First-principles data

## PbGa2O4 (space group Ama2)
r2SCAN results
net moment: 0.00 μB/formula unit

## ZrRe2Pd9 (space group P4/mmm, No. 123)
LDA results
remark: another spin order may be lower
net moment: 1.64 μB/formula unit

## Hg2S2O7 (space group C2, No. 5)
r2SCAN results
net moment: 0.00 μB/formula unit

## Cu3Au-type La3In
r²SCAN+rVV10 results
remark: the magnetic order is undecided
net moment: 0.70 μB/formula unit

## TcSi (space group Pm-3m)
r2SCAN results
net moment: 0.00 μB/formula unit

## SrCd2SbAs (space group P2_1/m, No. 11)
r²SCAN+rVV10 results
net moment: 0.00 μB/formula unit

## BiCo2O6 (space group P-31m)
PBEsol results
net moment: 1.64 μB/formula unit

## AgCuTiTe3 (space group C2/m)
r2SCAN results
net moment: 0.00 μB/formula unit

## Ag2CoSn (space group Pmm2)
PW91 results
remark: another spin order may be lower
net moment: 1.58 μB/formula unit

## CrRh6Pt (space group P4/mmm, No. 123)
WC results
net moment: 0.62 μB/formula unit

## Mn4SiO4(TeO3)Br2 (space group P2_1/m, No. 11)
r²SCAN+U+rVV10 results
net moment: 0.00 μB/formula unit

## Ni6ZnO8 (space group P-1)
PBE+U results
remark: another spin order may be lower
net moment: 6.0 μB/formula unit

## CsSbO2 (space group C2/c)
r²SCAN+rVV10 results
net moment: 0.00 μB/formula unit

## HfV2IrO8 (space group C2/m)
PBE results
remark: another spin order may be lower
net moment: 0.99 μB/formula unit

## NiS3 (space group P21/m)
PBE results
net moment: 0.00 μB/formula unit

## Rb10Cd3O8 (space group Cm, No. 8)
r2SCAN results
net moment: 0.00 μB/formula unit

## quaternary Heusler MnCoNiSn (space group F-43m, No. 216)
PBEsol results
net moment: 4.76 μB/formula unit

## IrRhCo2 (space group R-3m, No. 166)
r2SCAN results
remark: another spin order may be lower
net moment: 5.28 μB/formula unit

## CuPb2Bi2 (space group P4bm, No. 100)
r2SCAN results
net moment: 0.00 μB/formula unit

## MgMn3Se3Te (space group P3m1, No. 156)
HSE06 results
remark: not the ground state
net moment: 15.00 μB/formula unit

## PdCu4 (space group I4/m, No. 87)
r2SCAN results
net moment: 0.00 μB/formula unit

## Mn3O4 (space group I41/amd)
LAK results
remark: in its own antiferromagnetic order
net moment: 0.00 μB/formula unit

## Bi2O4F (space group C2/c, No. 15)
r²SCAN+rVV10 results
net moment: 0.00 μB/formula unit

## Sc2InAl (space group Fm-3m)
r2SCAN results
net moment: 0.00 μB/formula unit

## BaMoF7 (space group P2_1/c, No. 14)
r²SCAN+U results
remark: the magnetic order is undecided
net moment: 1.00 μB/formula unit